First-principles data

Compound & lab value & Theory & Reflectance at 589 nm [%] & n at 589 nm & Extinction coefficient κ (λ = 589 nm) & n at 193 nm & Extinction coefficient κ (λ = 193 nm) \\
\hline
rock-salt CdTe & CdTe (F-43m): refractive index = 2.69 (single crystal, typical value) & r2SCAN-L & 41.11 & 4.303 & 1.051 & 1.719 & 1.361 \\